Calculated properties

compound & symmetry & method & remark & result \\
\hline
MnSn$_2$Te$_2$I$_2$ & R$\bar{3}$m, rhombohedral & r2SCAN+rVV10 & - & total spin moment 0.00 μB per formula unit \\
Zn$_{16}$TlGe$_8$Si$_8$As$_{31}$ & P1, triclinic & r2SCANh & - & total spin moment 0.00 μB/formula unit \\
NaIrF6 & R-3 & r2SCAN+rVV10 & other calculations of this phase find no net moment & magnetic moment per formula unit 2.0 μB \\
CoAlRuCu & I4/mmm, tetragonal & HISS & another spin order may be lower & net magnetic moment 2.70 μB per formula unit \\
LiBO2 & Pmc21 & DFT (r2SCAN) & - & total spin moment 0.00 μB/formula unit \\
Fe3Al4 & I4/mmm & DFT (r2SCAN) & the magnetic order is undecided & magnetic moment per formula unit 4.18 μB \\
CaBe$_2$P$_2$ & P$\bar{3}$m1, trigonal & DFT (r2SCAN) & - & magnetic moment 0.00 μB/formula unit \\
wurtzite-stannite Cu$_2$MgSiS$_4$ & - & r2SCAN+rVV10 & - & magnetic moment per formula unit 0.00 μB \\
CaRhH$_3$ & Pm$\bar{3}$m, cubic & DFT (r2SCAN) & - & magnetic moment 0.00 μB per formula unit \\
MnNa$_{2}$H$_{6}$ & Fm$\bar{3}$m & LDA (VWN) & another spin order may be lower & net magnetic moment per formula unit 3.00 μB \\
LuWO$_4$ & P2/c, monoclinic & r2SCAN+U & - & total spin moment 0.00 μB/formula unit \\
CsNdTeSe & R3m, rhombohedral & DFT (r2SCAN) & 4f moments left out & net moment 0.00 μB/formula unit \\
Sc$_3$AsS$_3$ & Pm$\bar{3}$m, cubic & r2SCAN+rVV10 & - & net moment 0.00 μB/formula unit \\
ice XI (H$_2$O) & - & optB86b-vdW & - & magnetic moment per formula unit 0.00 μB \\
Pd8Cu7In3 & Cmmm & vdW-DF-cx & - & total spin moment per formula unit 0.00 μB \\
HfV2Te4 & C2/m & DFT (r2SCAN) & not the ground state & net moment 5.12 μB per formula unit \\
BiSiB3O8 & P21/c & DFT-LDA & - & magnetic moment per formula unit 0.00 μB \\
GdYAl4 & F-43m & DFT (r2SCAN) & - & net magnetic moment per formula unit 7.9 μB \\
Zr2MnOs & Fm-3m & DFT (r2SCAN) & - & total magnetic moment per formula unit 2.6 μB \\
Ti$_7$FeN$_2$ & Fm$\bar{3}$m, cubic & PBEsol+SOC & not the ground state & total spin moment 1.78 μB/formula unit \\
LiCoPO4 & R-3 & revPBE & another spin order may be lower & magnetic moment 3.00 μB/formula unit \\
La$_2$FeGa$_6$ & Fm$\bar{3}$m, cubic & DFT (PBEsol) & - & net magnetic moment 1.95 μB/formula unit \\
ReMo$_{2}$TiS$_{8}$ & P3m1 & PBE+D3(BJ) & another spin order may be lower & magnetic moment 0.58 μB/formula unit \\
Be$_2$AlCN & R3m, rhombohedral & DFT (r2SCAN) & - & net magnetic moment 0.00 μB per formula unit \\